DFT results

BaFeRhAs2 (I-4m2) by DFT (r2SCAN) → density of states at the Fermi energy 0.72 per eV per atom
Ba4AlP4 (P42/nmc) by r2SCAN+rVV10 → density of states at the Fermi energy 0.78 per eV per atom
ZnAl4 (R-3m) by DFT (r2SCAN) → density of states at the Fermi energy 0.34 per eV per atom
YPt4Zn (F-43m) by DFT (r2SCAN) → density of states at the Fermi energy 0.33 per eV per atom
NbPdAu (Pnma) by DFT (r2SCAN) → density of states at the Fermi energy 0.51 per eV per atom
CaMgCu (P-62m) by DFT (r2SCAN) → density of states at the Fermi energy 0.53 per eV per atom
La4RuSn3 (Pmm2) by DFT (r2SCAN) → density of states at the Fermi energy 0.57 per eV per atom
ordered Zn3In0.25Ga1.75 (R-3m) by DFT (r2SCAN) → density of states at the Fermi energy 0.31 per eV per atom
TaMo3Se2S6 (Pmm2) by r2SCAN+rVV10 → density of states at the Fermi energy 0.21 per eV per atom
ScMgRhGa (F-43m) by DFT (r2SCAN) → density of states at the Fermi energy 0.48 per eV per atom
FeNi2Pt6 (Fmmm) by DFT (r2SCAN) → density of states at the Fermi energy 0.54 per eV per atom
YCu2Al4 (Pnma) by DFT (r2SCAN) → density of states at the Fermi energy 0.28 per eV per atom
Y2Ir2Ga (C2/c) by DFT (r2SCAN) → density of states at the Fermi energy 0.64 per eV per atom
YbMnSb2 (P4/nmm) by DFT (r2SCAN) → density of states at the Fermi energy 0.42 per eV per atom
Sr2RuZn6 (P-3m1) by DFT (r2SCAN) → density of states at the Fermi energy 0.48 per eV per atom
Co2O(PO4) (I41/amd) by r2SCAN+U → density of states at the Fermi energy 0.12 per eV per atom